First-principles data

Formula	Symmetry	Theory	Tuned share of exact exchange at short range [%]	Spread of the Wannier function that it's tuned on [Å²]
zinc-blende ZnSe	F4̄3m, #216	an optimally tuned hybrid (PBE-based)	33.6	3.02